First-principles data

When triclinic Ni₇PdSi₈ in P1̄ is calculated with r2SCAN, harmonic, the phonon cutoff frequency from r2SCAN is 420 cm⁻¹, the softest cell-doubling zone-boundary phonon in r2SCAN (imaginary frequencies given as negative) is 77 cm⁻¹ and the top-to-bottom frequency ratio of the lowest-lying gap in the r2SCAN phonon spectrum (set to 1 in the absence of a gap) is 1.00. We ran r2SCAN, harmonic on orthorhombic Hf₃AlN in Cmcm and found that its phonon cutoff frequency from r2SCAN is 531 cm⁻¹, its softest cell-doubling zone-boundary phonon in r2SCAN (imaginary frequencies given as negative) is 54 cm⁻¹ and its top-to-bottom frequency ratio of the lowest-lying gap in the r2SCAN phonon spectrum (set to 1 in the absence of a gap) is 1.405. When rhombohedral Ta₃W₂B₁₂ in R3̄m is calculated with r2SCAN, harmonic, the phonon cutoff frequency from r2SCAN is 955 cm⁻¹, the softest cell-doubling zone-boundary phonon in r2SCAN (imaginary frequencies given as negative) is 30 cm⁻¹ and the top-to-bottom frequency ratio of the lowest-lying gap in the r2SCAN phonon spectrum (set to 1 in the absence of a gap) is 1.41. We ran r2SCAN, harmonic on trigonal Y₂HfN₃ in P3̄m1 and found that its phonon cutoff frequency from r2SCAN is 572 cm⁻¹, its softest cell-doubling zone-boundary phonon in r2SCAN (imaginary frequencies given as negative) is 67 cm⁻¹ and its top-to-bottom frequency ratio of the lowest-lying gap in the r2SCAN phonon spectrum (set to 1 in the absence of a gap) is 1.323. We ran r2SCAN, harmonic on cubic perovskite RbPaO₃ and found that its phonon cutoff frequency from r2SCAN is 801 cm⁻¹, its softest cell-doubling zone-boundary phonon in r2SCAN (imaginary frequencies given as negative) is 74 cm⁻¹, its upper edge divided by lower edge of the lowest-frequency gap in the r2SCAN phonon spectrum (set to 1 without a gap) is 1.72 and its r2SCAN phonon frequency for octahedral tilting (imaginary values given as negative) is 109 cm⁻¹. We ran r2SCAN, harmonic on rhombohedral Hg₂In₂S in R3̄m and found that its phonon cutoff frequency from r2SCAN is 208 cm⁻¹, its softest cell-doubling zone-boundary phonon in r2SCAN (imaginary frequencies given as negative) is 25 cm⁻¹, its upper edge divided by lower edge of the lowest-frequency gap in the r2SCAN phonon spectrum (set to 1 without a gap) is 1, its square root of the one-axis MSD of indium atoms at 0 K calculated with the r²SCAN functional is 0.0481 Å, its r2SCAN In-projected mean phonon frequency ⟨ω⟩ is 78 cm⁻¹ and its r²SCAN average force constant of indium is 47 N/m.